First-principles data

| Crystal | Space group | Theory | Result |
|---|---|---|---|
| FeSi2 | Fm-3m | r2SCAN+rVV10 | volume of the unit cell (12 atoms) 151.9 Å³ |
| trigonal AlIn<sub>5</sub>As<sub>2</sub>Sb<sub>4</sub> | P3m1 | PET-OMat-S (machine-learned potential) | volume of the conventional unit cell 396.8 Å³; number of atoms in the cell 12; volume per atom 33.07 Å³ |
| monoclinic Ta<sub>2</sub>Nb<sub>4</sub>C<sub>3</sub> | C2/m | r2SCAN meta-GGA | volume of the conventional unit cell (18 atoms) 252.3 Å³; volume per atom 14.02 Å³ |
| triclinic Mn<sub>3</sub>NaO<sub>6</sub> | P1 | DFT (PBE) | unit cell volume 226.4 Å³; number of formula units Z 2 |
| tetragonal GaP | P4<sub>2</sub>/mnm | r2SCAN meta-GGA | unit-cell volume (8 atoms) 170.9 Å³ |
| monoclinic Ti<sub>2</sub>CdCaBa<sub>2</sub>Se<sub>8</sub> | Pm | DFT (PBEsol) | cell volume V (Z = 1) 384.6 Å³ |
| tetragonal GaAgGe<sub>2</sub>As<sub>4</sub> | I-4 | r2SCAN meta-GGA | unit cell volume 376.6 Å³; number of atoms in the cell 16; volume per atom 23.54 Å³ |
| cubic AlCo<sub>2</sub>Mn | Fm-3m | CHGNet 0.3.0 (machine-learned potential) | unit cell volume 185.3 Å³; number of formula units Z 4 |